DFT results

[DFT (PBEsol)] Rb1 Sb1 Se1 Te1 (space group R3m): cell volume (hexagonal axes) = 397.1 Å³, number of atoms in the cell = 12